Simulation summary

According to GGA-PBEsol, rhombohedral NaBiF6 (space group R-3, No. 148) has a unit cell volume (hexagonal axes) of 395.3 Å³ and a number of formula units Z of 3.
At the LDA level, rhombohedral Pt2Cu3 (space group R-3m, No. 166) shows a unit cell volume (hexagonal axes, 15 atoms) of 191.9 Å³.